formula  symmetry  case  method  remark  result
cubic Ra<sub>2</sub>CrUO<sub>6</sub>  Fm-3m, No. 225  -  r2SCAN+U  -  nearest-neighbour Cr–O distance 2.05 Å; nearest-neighbour U–O distance 2.16 Å; nearest-neighbour Ra–O distance 2.98 Å
orthorhombic Sc<sub>2</sub>Zr<sub>3</sub>Ge<sub>5</sub>  Cmcm, No. 63  -  DFT (r2SCAN)  -  atomic volume 18.9 A^3/atom
Sc7NCl12  R-3  -  DFT (r2SCAN)  has imaginary modes; without LO-TO splitting  highest optical phonon frequency at Γ 484 cm^-1
trigonal YPt<sub>2</sub>CuSi<sub>2</sub>  P-3m1, No. 164  -  DFT (r2SCAN)  -  mean Bader charge on yttrium atoms 1.85 e; mean Bader charge on platinum atoms -1.88 e; mean Bader charge on copper atoms 0.29 e; mean Bader charge on silicon atoms 0.81 e
rhombohedral CaZrN<sub>2</sub>  R-3m, No. 166  -  r2SCAN + spin-orbit coupling  The undoped crystal's own electrons and holes change the coefficient by 10 μV/K or more up to 10¹⁸ per cm³ at 900 K, and the second set's often at heavier doping and lower temperature too. Those values hang on the gap, and on giving electrons and holes the same relaxation time. r2SCAN usually makes a gap too narrow. HSE06 gives these bands a gap of 1.38 eV  relaxation-time-normalized electrical conductivity of the undoped crystal at 600 K 0.0027 ×10¹⁸ per Ω m s; relaxation-time-normalized electrical conductivity of the undoped crystal at 900 K 0.072 ×10¹⁸ per Ω m s
orthorhombic U(BH<sub>4</sub>)<sub>4</sub>  Cmcm, No. 63  -  r2SCAN+rVV10  -  electron band mass 5.40 mₑ
orthorhombic La<sub>3</sub>Ni<sub>4</sub>P<sub>4</sub>  Immm, No. 71  -  DFT (r2SCAN)  -  average atomic basin volume of lanthanum from Bader analysis 20.1 Å³; average atomic basin volume of nickel from Bader analysis 13.6 Å³; average atomic basin volume of phosphorus from Bader analysis 18.9 Å³
cubic Dy<sub>2</sub>O<sub>3</sub>  Ia-3, No. 206  N on the O site, defect formation energy minimized over growth conditions  r2SCAN with HSE06 band edges  -  formation energy at the VBM for charge state +3 -2.14 eV; formation energy at the VBM for charge state +2 -1.04 eV; formation energy at the VBM for charge state 0 2.08 eV; formation energy at the VBM for charge state -1 4.49 eV
monoclinic C<sub>10</sub>H<sub>10</sub>CdCl<sub>2</sub>N<sub>2</sub>S<sub>2</sub>  C2/c, No. 15  -  r2SCAN+rVV10  -  splitting of the top two valence bands 0.00 eV
BiInO3  Pna21  -  DFT (r2SCAN)  -  bulk elastic modulus 105 GPa
Sr2Bi2O2Se3  C2/m  Pb on Bi's site, in the growth that favours it most  r2SCAN with HSE06 band edges  -  formation energy at the VBM for charge state 0 0.64 eV; formation energy at the VBM for charge state -1 0.65 eV
monoclinic Fe<sub>3</sub>Ge<sub>2</sub>O<sub>8</sub>  P2<sub>1</sub>/c, No. 14  -  r2SCAN+U  -  heat of formation -1.77 eV atom⁻¹
Y2Cu2O2TeSe  P4mm  holes  r2SCAN + spin-orbit coupling  -  peak thermoelectric power factor per relaxation time at 300 K for a thermopower magnitude of 100 μV/K or more 20 ×10¹⁰ W/(m K² s)
Pr2SbO5F  P21/c  -  DFT (r2SCAN)  -  nearest-neighbour Sb–O distance 1.94 Å; nearest-neighbour Pr–O distance 2.42 Å; nearest-neighbour Pr–F distance 2.46 Å
tetragonal Sc<sub>2</sub>CoAg  P4/mmm, No. 123  -  DFT (r2SCAN)  -  plasma energy 4.35 eV; √⟨v_F²⟩ 4.69 ×10⁵ m/s; ρλ 13.3 ×10⁻¹⁶ Ω m²; minimum plasma energy ħω_p 3.10 eV; Drude plasma energy (maximum over directions) 4.85 eV; resistivity–mean free path product along the best axis 11.4 ×10⁻¹⁶ Ω m²
triclinic Bi<sub>2</sub>S<sub>6</sub>O<sub>21</sub>  P-1, No. 2  -  DFT (r2SCAN)  -  heat of formation -1.36 eV atom⁻¹
orthorhombic NiAuF  Cmc2<sub>1</sub>, No. 36  -  DFT (r2SCAN)  -  T<sub>N</sub> 294 K; magnetic ordering temperature in the mean-field approximation 380 K; bandwidth of spin-wave excitations 176 meV
Cd2ZnSe3  Imm2  -  r2SCAN+rVV10  -  axial thermal expansivity (1/a)(da/dT) at 300 K 5.4 ×10⁻⁶ K⁻¹; axial thermal expansivity (1/b)(db/dT) at 300 K 4.2 ×10⁻⁶ K⁻¹; α<sub>c</sub>(300 K) 5.1 ×10⁻⁶ K⁻¹
InGaAl2P3As  Cm  -  PET-OMat-S (machine-learned potential)  -  atomic volume 22.7 A^3/atom
hexagonal CsLuS<sub>2</sub>  P6<sub>3</sub>/mmc, No. 194  -  r2SCAN+rVV10  -  rigidity modulus 30.8 GPa; Young's modulus (Y) 76.7 GPa; transverse contraction ratio 0.24; crystallographic density D<sub>x</sub> 5.67 g/cm³; bulk modulus −V(∂P/∂V) 49.9 GPa; universal anisotropy factor A<sub>U</sub> 0.05
orthorhombic PtAuGa  Imm2, No. 44  -  DFT (r2SCAN)  -  plasma energy 4.95 eV; √⟨v_F²⟩ 6.93 ×10⁵ m/s; ρλ 15.0 ×10⁻¹⁶ Ω m²; minimum plasma energy ħω_p 4.17 eV; Drude plasma energy (maximum over directions) 5.41 eV; resistivity–mean free path product along the best axis 13.2 ×10⁻¹⁶ Ω m²
Ca3Ga2Ge2SiO12  I41/acd  temperature: 300  DFT-PBEsol  -  PBEsol-BTE ratio of four-phonon to total scattering for heat-transporting modes at T = 300 K 4.3 %; mean free path at which the normalised cumulative κ<sub>ph</sub> reaches 0.5 at 300 K in PBEsol BTE calculations 78.0 nm
TiSe<sub>2</sub>/monolayer α-In<sub>2</sub>Se<sub>3</sub> (tetrahedral In down)  -  -  r2SCAN+rVV10 with HSE06 band edges  this method failed a lab check: a barrier's change between two contacts, against spectra  E<sub>c</sub> − E<sub>F</sub> at the interface 1.28 eV; E<sub>F</sub> − E<sub>v</sub> at the interface 0.255 eV
GeSi9  Imm2  -  DFT-PBEsol  -  hole conductivity effective mass (directional harmonic mean) 0.207 mₑ; G<sub>H</sub> 60.87 GPa; Hill-averaged Young's modulus 149.4 GPa; Voigt-Reuss-Hill Poisson ratio ν<sub>VRH</sub> 0.227; empirical Vickers hardness estimate 9.191 GPa